DFT results

Compound, Symmetry, Theory, Result
MgGaSe₂I, No. 10, PET-OMat-S+D3(BJ) (machine-learned potential), cell volume V 135.4 Å³; number of formula units Z 1
BiScWO6, P3, r2SCAN meta-GGA, cell volume V 122.1 Å³; number of atoms in the cell 9
Rb₂TiWN₄, No. 82, r2SCAN meta-GGA, cell volume V (Z = 2) 297.8 Å³
RuSe, P4/nmm, r²SCAN+rVV10, cell volume V 81.96 Å³; number of atoms in the cell 4